Calculated properties

Calculations on intermetallic Hf2Co2Ag (space group #127) with r2SCAN yield a magnetization M of 0.0 Bohr magnetons per atom.
With r²SCAN+D3(BJ), we obtain for a sheet of lithium zinc chloride LiZnCl3 (space group #12) (1 layer) a cleavage energy E_cl of 0.2 J m⁻².
Calculations on Li_Ca in zircon-type CaCrO4 (in the growth that favours it most) with r²SCAN with HSE06 band edges (remark: further charges may be stable) yield a defect formation energy ΔH_D,q (q = +1, E_F = E_V) of 3.40 eV, a defect formation energy ΔH_D,q (q = 0, E_F = E_V) of 2.67 eV and a defect formation energy ΔH_D,q (q = -1, E_F = E_V) of 3.91 eV.
Calculations on Ca2AgFeO3Se (space group #129) with r2SCAN yield a mean combined spin moment of each Fe atom and the polarization it induces of 4.7 Bohr magnetons.